DFT results

FeAl (Pm-3m) / PBEsol+DMFT / electronic heat capacity coefficient γ: 11.148 mJ/(mol K²)
CuAu-type NiPt, ε$_{biax}$ = +1.2% in the (100) plane / PBEsol+DMFT / electronic heat capacity coefficient γ: 15.050 mJ/(mol K²); vs experimental value: unstrained Pt0.5Ni0.5 (alloy, disordered fcc, Fm-3m): Sommerfeld coefficient = 12.81 mJ/(mol K²) (polycrystal, disordered, low-temperature specific heat)
CaSc2O4 (Fd-3m) / r²SCAN / vibrational entropy (50 K): 3.5 J/(mol K) / vibrational entropy (100 K): 21.0 J/(mol K) / vibrational entropy (200 K): 72.8 J/(mol K) / vibrational entropy (298 K): 121.8 J/(mol K) / vibrational entropy (600 K): 227.5 J/(mol K) / vibrational entropy (1000 K): 312.9 J/(mol K)
double perovskite IrLa$_2$NaO$_6$ / r²SCAN / vibrational entropy (50 K): 20 J/(mol K) / vibrational entropy (100 K): 65 J/(mol K) / vibrational entropy (200 K): 155 J/(mol K) / vibrational entropy (298 K): 229 J/(mol K) / vibrational entropy (600 K): 384 J/(mol K) / vibrational entropy (1000 K): 507 J/(mol K)
cubic Fe-Hf-Sn compound Fe$_2$HfSn (Fm-3m) / r²SCAN / energy above hull: 111 meV/atom / cohesive energy: 4.83 eV/atom / states at Fermi level: 0.56 per eV per atom / unenhanced Sommerfeld coefficient: 5.28 mJ/(mol K²) / density: 10.86 g/cm³ / formation energy with spin-orbit coupling: -0.091 eV/atom
rhombohedral La-Sc-Fe compound LaSc$_2$Fe$_9$ (R-3m) / r²SCAN / energy above hull: 69 meV/atom / cohesive energy: 4.51 eV/atom / states at Fermi level: 0.64 per eV per atom / unenhanced Sommerfeld coefficient: 18.2 mJ/(mol K²) / density: 6.74 g/cm³
rhombohedral La-Mg-Pd-Sn compound LaMg$_2$Pd$_2$Sn$_2$ (R-3m) / r²SCAN / energy above hull: 39 meV/atom / cohesive energy: 3.85 eV/atom / states at Fermi level: 0.45 per eV per atom / unenhanced Sommerfeld coefficient: 7.35 mJ/(mol K²) / density: 6.87 g/cm³ / formation energy with spin-orbit coupling: -0.697 eV/atom
tetragonal Y-Pd-In compound Y$_4$Pd$_{15}$In (P4/mmm) / r²SCAN / energy above hull: 7 meV/atom / cohesive energy: 4.82 eV/atom / states at Fermi level: 0.46 per eV per atom / unenhanced Sommerfeld coefficient: 21.8 mJ/(mol K²) / density: 10.13 g/cm³